| Formula | Symmetry | Theory | Result |
|---|---|---|---|
| monoclinic Sn5O6 (210) | P21/c | r²SCAN+rVV10 | specific surface energy 0.64 J m-2 |
| ScHfN | P-6m2 | PBEsol | cell volume per atom 15.1 Å^3/atom |